Q: What does HSE06+D3 give for NbRuO5 [P21/c, No. 14]?
A: The unit cell volume (56 atoms) is 614.3 Å³.

Q: What does PET-MAD-S 1.6 (machine-learned potential) give for Hg3SeTe2 [Pmm2, No. 25]?
A: The unit cell volume (12 atoms) is 402.9 Å³ and the volume per atom is 33.58 Å³.

Q: What does DFT (r2SCAN) give for Cu5Pd3 [Cmmm, No. 65]?
A: The unit cell volume (16 atoms) is 206.5 Å³.

Task: estimate the r²SCAN+rVV10 result for CsP [P212121, No. 19].
Answer: unit cell volume (Z = 8) 544.5 Å³

Task: estimate the DFT-PBEsol result for MnS2 [Pnma, No. 62] (remark: not the ground state).
Answer: unit cell volume (Z = 4) 190.8 Å³

Task: estimate the r²SCAN+rVV10 result for BCN [Imm2, No. 44].
Answer: unit cell volume (Z = 8) 224.4 Å³ and volume per atom 9.350 Å³

Task: estimate the PET-OMat-S (machine-learned potential) result for Zn2CuPdSr4 [P-62m, No. 189].
Answer: unit cell volume (Z = 3) 818.5 Å³

Q: What does MACE-MPA-0 (machine-learned potential) give for ordered ScSe0.5Te0.5 [R-3m, No. 166]?
A: The unit cell volume (hexagonal axes, 12 atoms) is 276.7 Å³.